RbGaH (R-3m) | MACE-MPA-0 (machine-learned potential) (remark: doubtful: it relaxed to a cell whose proportions differ from the given one's by over 8%) | minimum optical phonon frequency ω_min at the Γ point (imaginary modes negative): 67.92 cm-1
IrRhHgGa (F-43m) | PET-OMAD-S (machine-learned potential) | minimum optical phonon frequency ω_min at the Γ point (imaginary modes negative): 125.7 cm-1
Hg3SSe2 (P31m) | DFT (PBEsol) | minimum optical phonon frequency ω_min at the Γ point (imaginary modes negative): 21.30 cm-1
K2Li2PtO4 (C2/m), [001] axis strained by +1%, remaining dimensions unchanged | r2SCAN meta-GGA | minimum optical phonon frequency ω_min at the Γ point (imaginary modes negative): 88.06 cm-1